Simulation summary

When CrMoO₆Ti (P4₂nm) is calculated with r2SCAN+U, the root-mean-square displacement of oxygen along the c axis at 298 K is 0.065 Å and the root-mean-square displacement of oxygen perpendicular to the c axis at 298 K is 0.071 Å. We ran r²SCAN on Ba₄LuO₁₂Re₂ (R3̄m) and found that its root-mean-square displacement of oxygen along the c axis at 298 K is 0.095 Å and its root-mean-square displacement of oxygen perpendicular to the c axis at 298 K is 0.097 Å. We ran r²SCAN on Ba₃Ga₂N₄ (Pnna) and found that its rms displacement u_rms of N along [100] at T = 298 K is 0.110 Å, its rms displacement u_rms of N along [010] at T = 298 K is 0.088 Å and its root-mean-square displacement of nitrogen along the c axis at 298 K is 0.108 Å. When Pt₂SnY (P6₃/mmc) is calculated with r²SCAN, the root-mean-square displacement of yttrium along the c axis at 298 K is 0.071 Å, the root-mean-square displacement of yttrium perpendicular to the c axis at 298 K is 0.078 Å, the root-mean-square displacement of platinum along the c axis at 298 K is 0.081 Å, the root-mean-square displacement of platinum perpendicular to the c axis at 298 K is 0.078 Å, the root-mean-square displacement of tin along the c axis at 298 K is 0.097 Å and the root-mean-square displacement of tin perpendicular to the c axis at 298 K is 0.070 Å.